Computed values

Within DFT (r2SCAN), Pt9InGa2 (P4/mmm) is found to have an energy above the convex hull of 17 meV atom⁻¹, a cohesive energy of 5.38 eV atom⁻¹, a DOS at the Fermi level of 0.70 per eV per atom, an unrenormalized Sommerfeld coefficient γ0 of 19.7 mJ/(mol K²), a crystallographic density Dx of 18.12 g/cm3 and an E_form (SOC) of -0.421 eV atom⁻¹.

EuZrP₂ (R-3m) was studied in DFT (r2SCAN), where its energy above the convex hull equals 0.0 meV atom⁻¹, its cohesive energy equals 5.22 eV atom⁻¹, its DOS at the Fermi level equals 0.49 per eV per atom, its unrenormalized Sommerfeld coefficient γ0 equals 4.60 mJ/(mol K²) and its crystallographic density Dx equals 5.84 g/cm3.

Within r2SCAN+rVV10, ordered MgSe₀.₇₅S₀.₂₅ (Pmn2₁) is found to have a constant-volume heat capacity at 50 K of 12.6 J/(mol K), a constant-volume heat capacity at 100 K of 26.4 J/(mol K), a constant-volume heat capacity at 200 K of 40.6 J/(mol K), a constant-volume heat capacity at 298 K of 45.2 J/(mol K), a constant-volume heat capacity at 600 K of 48.6 J/(mol K) and a constant-volume heat capacity at 1000 K of 49.4 J/(mol K).

Ag₉In₂Sn (P4/mmm) was studied in DFT (r2SCAN), where its energy above the convex hull equals 26 meV atom⁻¹, its cohesive energy equals 2.84 eV atom⁻¹, its DOS at the Fermi level equals 0.29 per eV per atom, its unrenormalized Sommerfeld coefficient γ0 equals 8.3 mJ/(mol K²), its crystallographic density Dx equals 9.86 g/cm3 and its E_form (SOC) equals -0.013 eV atom⁻¹.

CuSn with 1 of 10 Sn atoms replaced by Zn was studied in DFT (r2SCAN), where its volume change on formation from the elements equals -3.55 %, its formation energy equals -0.0306 eV/atom and its formation energy relative to competing phases equals 0.027 eV/atom.

Fe2RhCu (P4/mmm) was studied in DFT (r2SCAN), where its energy above the convex hull equals 104 meV atom⁻¹, its cohesive energy equals 4.71 eV atom⁻¹, its DOS at the Fermi level equals 0.58 per eV per atom, its unrenormalized Sommerfeld coefficient γ0 equals 5.52 mJ/(mol K²) and its crystallographic density Dx equals 9.21 g/cm3.

The (10-10) surface of Co4ZnGa3 (R-3m) (3.5 Å film) was studied in PBEsol+DMFT, where its γel equals 124.00 mJ/(mol K²).

Within PBEsol+DMFT, Pd₄Sn (P2/m) is found to have a γel of 3.925 mJ/(mol K²).